DFT results

Ca3TaO6 (C2/m) / MACE-MPA-0 (machine-learned potential) / shear modulus (Hill average): 34.67 GPa / Young's modulus (Hill average): 93.27 GPa / Poisson's ratio (Hill average): 0.345 / longitudinal speed of sound in a polycrystal: 5.600 km/s / transverse speed of sound in a polycrystal: 2.723 km/s / elastic Debye temperature: 377.0 K
orthorhombic calcium orthostannate (Pbam), Ca-site Sr (Sr_Ca), on 1 of 8 sublattice sites / PET-OMat-S (machine-learned potential) / substitution energy: 0.55 eV
monoclinic rubidium silver telluride RbAg3Te2 (C2/m) / r2SCAN+rVV10 shifted to the HSE06 gap / computed onset above band gap: 0.28 eV / onset of direct absorption at 10 per μm: 1.96 eV / direct absorption at 589 nm: 12 per μm / efficiency of an ideal solar cell 0.5 μm thick by direct absorption: 24.4 %
Ni2GaAl3 (P-4m2) / r²SCAN / resistivity times mean free path along worst axis: 9.25 ×10⁻¹⁶ Ω m²
inverse Heusler AlCoTi2 / PBEsol / volume: 13.9 Å³/atom
BaAl4 (I4/mmm) / r²SCAN / ratio of the second-greatest to the greatest of the three principal plasma energies: 1 / share of sunlight that a flat surface absorbs: 40 % / transmittance of daylight through a film 10 nm thick: 13 % / plasmonic quality −ε1/ε2 at 350 nm: 0.82 / reflectance at 350 nm: 67 % / contrast of the reflectance between polarisations at 350 nm: 8 points
monoclinic AsNaO5V (P21/c) / HSE06 / computed least direct gap: 3.20 eV
Sr3Ag2Fe2O5Se2 (I4/mmm), at 300 K / r²SCAN / frequency below which heat is carried in 100 nm grains (50%): 177 cm-1 / frequency below which heat is carried in 100 nm grains (90%): 383 cm-1
tetragonal barium copper cadmium fluoride BaCu2CdF8 (I422) / r2SCAN+U / electrons per atom (filled shells, F 2p): 5.8 / band centre from the valence band top (filled shells, F 2p): -2.10 eV
La2Cu4InGa3 (P-4m2) / r²SCAN / elastic constant (C11): 154 GPa / elastic constant (C12): 40.9 GPa / elastic constant (C13): 71.8 GPa / elastic constant (C33): 128 GPa / elastic constant (C44): 38.5 GPa / elastic constant (C66): 31.1 GPa
kotulskite (PdTe) (P63/mmc) / optB88-vdW / lowest optical phonon at the zone centre (negative if imaginary): 73.00 cm⁻¹
monoclinic potassium thallium oxide KTlO (C2/m) / r²SCAN / electron Frohlich coupling: 1.33 / electron polaron binding: 55 meV / electron polaron mass: 0.53 m_e / hole Frohlich coupling: 2.70 / hole polaron binding: 113 meV / hole polaron mass: 2.9 m_e
rhombohedral zinc indium tin fluoride ZnIn2SnF6 (R-3) / r2SCAN + SOC / r2SCAN gap with the coupling: 2.19 eV
stannite-type copper cadmium tin selenide / r²SCAN / interband ε2 (3 eV): 4.6 / interband ε2 (5 eV): 6.3
MgHgSn2As4 (I-4), Al on Sn's site, site 2b at 0 0 0.5, in the growth that favours it most / r2SCAN+rVV10 with HSE06 band edges / formation energy with Fermi level at valence band top (charge 0): 0.89 eV / formation energy with Fermi level at valence band top (charge -1): 0.90 eV
cubic rubidium silver copper hydride RbAgCu2H4 (F-43m) / HSE06 / density: 5.039 g/cm³ / mean distance to the nearest neighbour: 2.002 Å / lattice constant a: 7.534 Å / mean distance from the Ag site to its 20 nearest neighbours: 3.179 Å
ZnGeAsP (I212121) / HSE06 + SOC / undoped conductivity over relaxation time (a, 900 K): 0.00054 ×10¹⁸ per Ω m s / undoped conductivity over relaxation time (b, 900 K): 0.00053 ×10¹⁸ per Ω m s / undoped conductivity over relaxation time (c, 900 K): 0.00056 ×10¹⁸ per Ω m s
SrAgPdF6 (P-31c) / r²SCAN (remark: has imaginary modes; without LO-TO splitting) / highest zone-center phonon frequency: 436 cm-1
LuAgSn (P-62m) / r²SCAN / electrons per atom (filled shells, Lu 5d): 2.2 / band centre from the Fermi level (filled shells, Lu 5d): -2.68 eV / electrons per atom (filled shells, Lu 4f): 14 / band centre from the Fermi level (filled shells, Lu 4f): -5.73 eV / electrons per atom (filled shells, Ag 4d): 9.8 / band centre from the Fermi level (filled shells, Ag 4d): -5.42 eV
Ca2PtZn3Ga4 (P-4m2) / PBEsol / density of states within about 0.4 eV of the Fermi level: 0.437 states/eV per atom
tetragonal ScHf4Zn5 intermetallic (P4/mmm) / r²SCAN / field gradient Vzz (Sc): -1.33 ×10²¹ V/m² / field gradient's asymmetry (Sc): 0.00 / quadrupole coupling size (Sc): 7.06 MHz / highest NQR line (Sc): 1.51 MHz
monoclinic rhodium tin sulfide RhSnS (P21/c) / r2SCAN + SOC (remark: The undoped crystal's own electrons and holes change the coefficient by 10 μV/K or more up to 10¹⁸ per cm³ at 300 K, up to 10¹⁹ at 600 K and up to 10²⁰ at 900 K, and the second set's often at heavier doping and lower temperature too. Those values hang on the gap, and on giving electrons and holes the same relaxation time. r2SCAN usually makes a gap too narrow. HSE06 gives these bands a gap of 0.53 eV) / undoped conductivity over relaxation time (third, 300 K): 0.025 ×10¹⁸ per Ω m s / undoped conductivity over relaxation time (third, 600 K): 0.87 ×10¹⁸ per Ω m s / undoped conductivity over relaxation time (third, 900 K): 3.5 ×10¹⁸ per Ω m s
monoclinic CaSc2In3 intermetallic (P2/m) / LDA / computed band gap: 0.00 eV
orthorhombic MgPtCuAu intermetallic (Pmmm) / r²SCAN / bulk modulus: 152 GPa
orthorhombic zinc indium tantalum nitride Zn2InTaN4 (Pmn21), electrons in the conduction band / HSE06 + SOC / highest power factor over relaxation time (300 K): 3.1 ×10¹⁰ W/(m K² s) / highest power factor over relaxation time (600 K): 8.7 ×10¹⁰ W/(m K² s) / highest power factor over relaxation time (900 K): 16 ×10¹⁰ W/(m K² s)
LaCuAl3 (I4mm) / r²SCAN (remark: without LO-TO splitting) / highest zone-center phonon frequency: 328 cm-1
AsSe2 (C2), at 300 K / r2SCAN+rVV10 / median speed (heat carriers along the best direction): 1.3 km/s / median lifetime (heat carriers along the best direction): 8.9 ps
monoclinic Sr2Ag2Sn intermetallic (C2/c), compare: mixture / PBEsol / volume in PBEsol: 26.83 Å³ per atom / formation energy in PBEsol: -0.465 eV per atom
monoclinic protactinium telluride PaTe3 (P21/m), spin-orbit: if heavy / Eliashberg theory (on r2SCAN's linear response, with PBEsol's spin-orbit correction) / superconducting temperature by isotropic Eliashberg theory: 0.0 K / superconducting temperature by anisotropic Eliashberg theory in r2SCAN, with any correction for spin-orbit coupling: 0.0 K / electron-phonon coupling λ: 0.20 / logarithmic mean energy of the phonons that couple in r2SCAN, with any correction for spin-orbit coupling: 10.0 meV / Sommerfeld coefficient γ in r2SCAN, with any correction for spin-orbit coupling: 10.60 mJ/(mol K²) / product of λ and the phonons' mean square energy in r2SCAN, with any correction for spin-orbit coupling: 26 meV²
monoclinic GeSi6Sn (Pm), [100], [001] shear strain component = +2.25% / LDA / energy relative to the unstrained cell: 1.484 meV/atom / shear stress: 0.998 GPa
monoclinic Cu2FO4P (C2/c) / r²SCAN / mean Bader basin volume (Cu): 9.5 Å³ / mean Bader basin volume (P): 2.7 Å³ / mean Bader basin volume (O): 13.1 Å³ / mean Bader basin volume (F): 12.0 Å³
In0.875Al0.125As0.9375P0.0625/InP on InP(110) / HSE06 + SOC / electron barrier from the first layer into the second: 0.197 eV / hole barrier from the first layer into the second: 0.510 eV / computed first layer's gap: 0.678 eV / computed second layer's gap: 1.384 eV